Simulation summary

tetragonal ordered ZnSn0.5Ge0.5N2 (space group I-4) by r2SCAN + spin-orbit coupling (remark: The undoped crystal's own electrons and holes change the coefficient by 10 μV/K or more up to 10¹⁸ per cm³ at 900 K, and the second set's often at heavier doping and lower temperature too. Those values hang on the gap, and on giving electrons and holes the same relaxation time. r2SCAN usually makes a gap too narrow. HSE06 gives these bands a gap of 2.03 eV) → thermopower S (undoped, a direction, 900 K) -457 μV K⁻¹, undoped thermopower at 900 K with ∇T along c -432 μV K⁻¹